Computed values

| Crystal | Space group | Method | Result |
|---|---|---|---|
| Y2AgGa9 | P4/mmm | r²SCAN | cell volume V (Z = 1) 223.7 Å³; volume per atom 18.64 Å³ |
| YSc2Al3N6 | Cm | PBEsol | cell volume V (Z = 2) 248.6 Å³; volume per atom 10.36 Å³ |